First-principles data

With r²SCAN+rVV10, we obtain for triclinic C7H7N3OS (P-1) a unit cell volume (38 atoms) of 381.9 Å³.
Calculations on tetragonal Sr2NiO3Cl (P4/nmm) with r²SCAN+rVV10 yield a unit cell volume of 209.7 Å³ and a number of formula units Z of 2.